Computed values

formula; symmetry; functional; remark; result
Si₅GeC₆; P31m, No. 157; GFN1-xTB (tight binding); -; "unit-cell volume 142.0 Å³; number of atoms in the cell 12"
Sc₂W₂C₃N; R-3m, No. 166; r2SCAN; -; unit cell volume (hexagonal axes, Z = 3) 260.9 Å³
Ga₂Al₂PAs₃; Cm, No. 8; GFN1-xTB (tight binding); -; "volume of the conventional unit cell 359.4 Å³; number of formula units Z 2; volume per atom 22.46 Å³"
hafnium orthosilicate (HfSiO₄); Cmmm, No. 65; PBE+U; -; volume of the unit cell (Z = 2) 125.1 Å³
K₅MnH₈; Cmmm, No. 65; r2SCAN; -; "unit cell volume 574.0 Å³; number of formula units Z 2"
MnFeCo3Ni3; P-4m2; MEAM (force field); -; "unit cell volume 90.05 Å³; number of formula units Z 1"
BaTa₁₆Re₆As₄; P4/mmm, No. 123; r2SCAN+rVV10; -; "volume of the conventional unit cell 494.9 Å³; number of atoms in the cell 27"
Rb₂BeO₂; I4/mmm, No. 139; PBEsol; -; "unit cell volume 203.5 Å³; number of atoms in the cell 10"
Fe4PtNi3; R3m; EAM (force field); -; "unit cell volume (hexagonal axes) 281.4 Å³; number of formula units Z 3"
HfZr₃I₈; R3m, No. 160; HSE06+D3; -; "conventional cell volume (hexagonal axes) 1105 Å³; number of formula units Z 3"
Ag₂Al; P-62m, No. 189; HSE06; -; "unit-cell volume 150.6 Å³; number of atoms in the cell 9"
SnSi; F-43m, No. 216; r2SCAN; -; "unit cell volume 217.8 Å³; number of formula units Z 4"
copper(II) aluminate spinel; -; r2SCAN; doubtful: the cell's symmetry or starting geometry may have kept it from a lower structure; "volume of the unit cell (56 atoms) 525.9 Å³; volume per atom 9.391 Å³"
SeBr2; Fdd2; r2SCAN+rVV10; -; "unit cell volume 749.3 Å³; number of formula units Z 8"
Ba2ZnOsO6; Fm-3m; r2SCAN; -; unit cell volume (40 atoms) 530.0 Å³
ThSc₃As₄; Pm-3m, No. 221; PET-MAD-S 1.6 (machine-learned potential); -; "unit cell volume (Z = 1) 183.9 Å³; volume per atom 22.98 Å³"
hexagonal LaCl3; P63/m; SevenNet-0 (machine-learned potential); -; volume of the conventional unit cell (8 atoms) 218.9 Å³
ZrAl₂Si; I4/mmm, No. 139; r2SCAN; -; unit cell volume (8 atoms) 133.4 Å³
Ga2S3; Imm2; PBEsol; -; "unit cell volume 212.0 Å³; number of formula units Z 2"
BaZr₂O₅; Cmcm, No. 63; r2SCAN; -; "unit cell volume 488.0 Å³; number of formula units Z 4; volume per atom 15.25 Å³"
ZrNi₆Ge₃Si₃; P-6m2, No. 187; r2SCAN; -; "volume of the conventional unit cell 165.5 Å³; number of atoms in the cell 13"
WSeO₆; P4mm, No. 99; r2SCAN; -; "unit cell volume 105.4 Å³; number of formula units Z 1"
Sr₂Zn₂TiN₄; P2₁/m, No. 11; r2SCAN; -; volume of the conventional unit cell (18 atoms) 266.8 Å³
NaZr₄Se₈; R-3m, No. 166; r2SCAN; -; "volume of the conventional unit cell (hexagonal axes, Z = 3) 1070 Å³; volume per atom 27.44 Å³"